formula & symmetry & functional & result \\
\hline
TiAsS & Immm, No. 71 & r2SCAN & Im ε_inter at ħω = 3 eV 19; Im ε_inter at ħω = 5 eV 10 \\
PdBiS & P213, No. 198 & r2SCAN & Im ε_inter at ħω = 3 eV 17; Im ε_inter at ħω = 5 eV 6.3 \\
Yb & P63/mmc, No. 194 & r2SCAN & Im ε_inter at ħω = 3 eV 7.5; Im ε_inter at ħω = 5 eV 1.4 \\
Pd5LaSb2 & Immm, No. 71 & r2SCAN & Im ε_inter at ħω = 3 eV 9.2; Im ε_inter at ħω = 5 eV 6.3 \\
Bi4InSr2 & I4/mmm, No. 139 & r2SCAN+rVV10 & Im ε_inter at ħω = 0.5 eV 73; Im ε_inter at ħω = 0.75 eV 35; Im ε_inter at ħω = 1 eV 27; Im ε_inter at ħω = 1.25 eV 24; Im ε_inter at ħω = 1.5 eV 16; Im ε_inter at ħω = 2 eV 11 \\
Rh8La3Ca & R3m, No. 160 & r2SCAN & Im ε_inter at ħω = 0.5 eV 51; Im ε_inter at ħω = 0.75 eV 61; Im ε_inter at ħω = 1 eV 58; Im ε_inter at ħω = 1.25 eV 47; Im ε_inter at ħω = 1.5 eV 43; Im ε_inter at ħω = 2 eV 21 \\
Ag2PtY3 & P-3m1, No. 164 & r2SCAN & Im ε_inter at ħω = 3 eV 4.7; Im ε_inter at ħω = 5 eV 7.9 \\
BaAuSb & P-6m2 & r2SCAN+rVV10 & Im ε_inter at ħω = 3 eV 8.2; Im ε_inter at ħω = 5 eV 6.9 \\
Ir4LaGe2 & P42/mnm, No. 136 & r2SCAN & Im ε_inter at ħω = 3 eV 18; Im ε_inter at ħω = 5 eV 9.3 \\
MgNi2In2 & P21/m & r2SCAN & Im ε_inter at ħω = 0.5 eV 50; Im ε_inter at ħω = 0.75 eV 30; Im ε_inter at ħω = 1 eV 22; Im ε_inter at ħω = 1.25 eV 16; Im ε_inter at ħω = 1.5 eV 13; Im ε_inter at ħω = 2 eV 12 \\
SrCaGa2Al2 & P-3m1 & r2SCAN & Im ε_inter at ħω = 0.5 eV 38; Im ε_inter at ħω = 0.75 eV 30; Im ε_inter at ħω = 1 eV 17; Im ε_inter at ħω = 1.25 eV 15; Im ε_inter at ħω = 1.5 eV 26; Im ε_inter at ħω = 2 eV 17 \\
LaYPd2In4 & Amm2 & r2SCAN & Im ε_inter at ħω = 0.5 eV 51; Im ε_inter at ħω = 0.75 eV 45; Im ε_inter at ħω = 1 eV 25; Im ε_inter at ħω = 1.25 eV 23; Im ε_inter at ħω = 1.5 eV 25; Im ε_inter at ħω = 2 eV 21 \\
ZnCu3Ge & R-3m, No. 166 & r2SCAN & Im ε_inter at ħω = 0.5 eV 53; Im ε_inter at ħω = 0.75 eV 61; Im ε_inter at ħω = 1 eV 57; Im ε_inter at ħω = 1.25 eV 74; Im ε_inter at ħω = 1.5 eV 58; Im ε_inter at ħω = 2 eV 21 \\
AgCuSr2N & P4/mmm, No. 123 & r2SCAN & Im ε_inter at ħω = 3 eV 10; Im ε_inter at ħω = 5 eV 2.2 \\
NbTi3 & P63/mmc, No. 194 & r2SCAN & Im ε_inter at ħω = 0.5 eV 41; Im ε_inter at ħω = 0.75 eV 31; Im ε_inter at ħω = 1 eV 47; Im ε_inter at ħω = 1.25 eV 48; Im ε_inter at ħω = 1.5 eV 39; Im ε_inter at ħω = 2 eV 30 \\
AuSi2As4 & I-42m, No. 121 & r2SCAN & Im ε_inter at ħω = 0.5 eV 20; Im ε_inter at ħω = 0.75 eV 9.2; Im ε_inter at ħω = 1 eV 11; Im ε_inter at ħω = 1.25 eV 11; Im ε_inter at ħω = 1.5 eV 11; Im ε_inter at ħω = 2 eV 13 \\
Pt3PdSb2 & C2/m, No. 12 & r2SCAN & Im ε_inter at ħω = 3 eV 13; Im ε_inter at ħω = 5 eV 9.0 \\
NbP & P-6m2 & r2SCAN & Im ε_inter at ħω = 0.5 eV 14; Im ε_inter at ħω = 0.75 eV 20; Im ε_inter at ħω = 1 eV 20; Im ε_inter at ħω = 1.25 eV 20; Im ε_inter at ħω = 1.5 eV 23; Im ε_inter at ħω = 2 eV 23 \\
Hf3Mn2Pt & P4/mmm & r2SCAN & Im ε_inter at ħω = 3 eV 22; Im ε_inter at ħω = 5 eV 8.8 \\
CuLa3N & P4/mbm, No. 127 & r2SCAN+rVV10 & Im ε_inter at ħω = 0.5 eV 84; Im ε_inter at ħω = 0.75 eV 47; Im ε_inter at ħω = 1 eV 24; Im ε_inter at ħω = 1.25 eV 24; Im ε_inter at ħω = 1.5 eV 17; Im ε_inter at ħω = 2 eV 11 \\
LaRhIn5 & P4/mmm & r2SCAN & Im ε_inter at ħω = 0.5 eV 39; Im ε_inter at ħω = 0.75 eV 35; Im ε_inter at ħω = 1 eV 28; Im ε_inter at ħω = 1.25 eV 28; Im ε_inter at ħω = 1.5 eV 27; Im ε_inter at ħω = 2 eV 25 \\
Pt3RhMg4 & I4/mmm, No. 139 & r2SCAN & Im ε_inter at ħω = 0.5 eV 56; Im ε_inter at ħω = 0.75 eV 47; Im ε_inter at ħω = 1 eV 43; Im ε_inter at ħω = 1.25 eV 32; Im ε_inter at ħω = 1.5 eV 26; Im ε_inter at ħω = 2 eV 18 \\
TaCoIr2 & P4/mmm & r2SCAN & Im ε_inter at ħω = 0.5 eV 50; Im ε_inter at ħω = 0.75 eV 57; Im ε_inter at ħω = 1 eV 40; Im ε_inter at ħω = 1.25 eV 27; Im ε_inter at ħω = 1.5 eV 25; Im ε_inter at ħω = 2 eV 28 \\
Ba2Pt4InSb3 & P-4m2 & r2SCAN & Im ε_inter at ħω = 0.5 eV 55; Im ε_inter at ħω = 0.75 eV 34; Im ε_inter at ħω = 1 eV 22; Im ε_inter at ħω = 1.25 eV 17; Im ε_inter at ħω = 1.5 eV 16; Im ε_inter at ħω = 2 eV 16 \\
PtLa2Si2 & C2/m, No. 12 & r2SCAN & Im ε_inter at ħω = 3 eV 11; Im ε_inter at ħω = 5 eV 9.2 \\
Zr2TiRu5B2 & P4/mbm & r2SCAN & Im ε_inter at ħω = 0.5 eV 30; Im ε_inter at ħω = 0.75 eV 34; Im ε_inter at ħω = 1 eV 22; Im ε_inter at ħω = 1.25 eV 20; Im ε_inter at ħω = 1.5 eV 18; Im ε_inter at ħω = 2 eV 24 \\
Cu5Pd & C2/m, No. 12 & r2SCAN & Im ε_inter at ħω = 0.5 eV 36; Im ε_inter at ħω = 0.75 eV 31; Im ε_inter at ħω = 1 eV 15; Im ε_inter at ħω = 1.25 eV 12; Im ε_inter at ħω = 1.5 eV 14; Im ε_inter at ħω = 2 eV 13 \\
Cu2MgY3 & P4/mmm, No. 123 & r2SCAN & Im ε_inter at ħω = 0.5 eV 65; Im ε_inter at ħω = 0.75 eV 42; Im ε_inter at ħω = 1 eV 29; Im ε_inter at ħω = 1.25 eV 20; Im ε_inter at ħω = 1.5 eV 17; Im ε_inter at ħω = 2 eV 11 \\
TaRu2Zn & P4/mmm & r2SCAN & Im ε_inter at ħω = 0.5 eV 44; Im ε_inter at ħω = 0.75 eV 37; Im ε_inter at ħω = 1 eV 21; Im ε_inter at ħω = 1.25 eV 10; Im ε_inter at ħω = 1.5 eV 9.1; Im ε_inter at ħω = 2 eV 16 \\
Cu2RhHf & I4/mmm, No. 139 & r2SCAN & Im ε_inter at ħω = 3 eV 25; Im ε_inter at ħω = 5 eV 10 \\
MgSc4 & I4/mmm, No. 139 & r2SCAN & Im ε_inter at ħω = 0.5 eV 66; Im ε_inter at ħω = 0.75 eV 47; Im ε_inter at ħω = 1 eV 27; Im ε_inter at ħω = 1.25 eV 21; Im ε_inter at ħω = 1.5 eV 18; Im ε_inter at ħω = 2 eV 14 \\
Sn3PtPd4Ba2 & P-4m2, No. 115 & r2SCAN & Im ε_inter at ħω = 3 eV 6.3; Im ε_inter at ħω = 5 eV 5.3 \\